Simulation summary

Compound, Space group, Functional, Result
CsO3Cl, R3m, LDA, unit cell volume (hexagonal axes) 260.3 Å³; number of formula units Z 3; volume per atom 17.35 Å³
Zr₂TiC₂, No. 127, OFR2, unit cell volume 129.2 Å³; number of atoms in the cell 10; volume per atom 12.92 Å³